First-principles data

According to r²SCAN+D3(BJ), the strontium copper oxide Sr2CuO4 in I4/mmm (at p = 16 GPa) has a mean atomic volume of 11.6 Å3/atom.

According to GGA-PBEsol, lanthanum oxytelluride (La2O2Te) in I4/mmm has a lowest Γ-point phonon frequency excluding acoustic modes (imaginary reported as negative) of 76.28 1/cm, a directionally averaged lattice thermal conductivity κL at room temperature of 8.617 W m⁻¹ K⁻¹, a κph(300 K) perpendicular to the c axis of 10.64 W m⁻¹ K⁻¹, a c-axis phonon thermal conductivity κph at room temperature of 4.580 W m⁻¹ K⁻¹ and an isotopically pure lattice thermal conductivity κ_pure at room temperature, averaged over x, y and z of 8.873 W m⁻¹ K⁻¹.

According to r²SCAN with HSE06 band edges, B on N's site in BN in F-43m has a trap level Et − Ev (2+/+) of 0.54 eV, a trap depth Ec − Et (2+/+) of 5.26 eV, a trap level Et − Ev (+/0) of 1.60 eV, a trap depth Ec − Et (+/0) of 4.20 eV, a trap level Et − Ev (-/2-) of 4.06 eV and a trap depth Ec − Et (-/2-) of 1.74 eV.

According to r²SCAN+rVV10, Rb2CaZnAs2 in Ibam has a formation energy of -0.77 eV atom⁻¹.

At the r²SCAN level, a self-trapped electron in SrAl2GeO6 in C2/c shows an E_trap of 0.81 eV, a level position below the CBM of 3.00 eV, a lattice distortion energy of 2.19 eV and a hopping barrier of 0.81 eV.

According to r²SCAN, Na2NiSeS in Cmc21 has a Vzz(Ni) of -12.4 ×10²¹ V/m², an electric field gradient asymmetry η at the nickel nucleus of 0.00, a magnitude of CQ(Ni) of 48.6 MHz, a highest NQR transition frequency for Ni of 24.3 MHz, a Vzz(Se) of -13.6 ×10²¹ V/m² and an electric field gradient asymmetry η at the selenium nucleus of 0.06.

At the HSE06 level, Ca on La's site next to a vacancy of La in rhombohedral LaAlO3 in R-3c (remark: the host may rearrange around Ca_La–v_La(0)) shows an Eb for Ca_La⁰ + V_La⁰ → (Ca_La-V_La)⁰ (energy released on pairing) of 1.25 eV.

According to HSE06+SOC, electrons as charge carriers in ordered Ba0.75Sr0.25O in Cmmm has a (S²σ/τ)_max at room temperature of 9.3 ×10¹⁰ W/(m K² s), a (S²σ/τ)_max at T = 600 K of 28 ×10¹⁰ W/(m K² s) and a (S²σ/τ)_max at T = 900 K of 53 ×10¹⁰ W/(m K² s).

According to r²SCAN+U, the (11-1) surface of Co3AsO8 in C2/m (ending in 2 O over 2 Co, from the bulk band edges) has an E_vac − E_CBM of 5.47 eV.

At the HSE06 level, the silver nickel fluoride Ag6NiF8 in R-3 shows an electronic dielectric constant of 3.28, a real part of the refractive index of 1.81, a birefringence magnitude of 0.046, a sub-bandgap reflectance of 0.083 and a clamped-ion polarisability of 21.0 Å³ per formula unit.

At the r²SCAN+rVV10 level, C14H10BrNO2 in Cc shows an average Bader volume per C atom of 10.1 Å3, an average Bader volume per H atom of 6.0 Å3, an average Bader volume per O atom of 16.6 Å3, an average Bader volume per N atom of 13.8 Å3 and an average Bader volume per Br atom of 35.3 Å3.

At the r²SCAN+SOC level, electrons as charge carriers in tellurium (Te) in R-3 (remark: The undoped crystal's own electrons and holes change the coefficient by 10 μV/K or more up to 10¹⁸ per cm³ at 600 K and up to 10²⁰ at 900 K, and the second set's often at heavier doping and lower temperature too. Those values, of which some even have their sign reversed, hang on the gap, and on giving electrons and holes the same relaxation time. r2SCAN usually makes a gap too narrow. HSE06 gives these bands a gap of 0.77 eV) shows a (S²σ/τ)_max at room temperature of 41 ×10¹⁰ W/(m K² s), a (S²σ/τ)_max at T = 600 K of 96 ×10¹⁰ W/(m K² s) and a (S²σ/τ)_max at T = 900 K of 130 ×10¹⁰ W/(m K² s).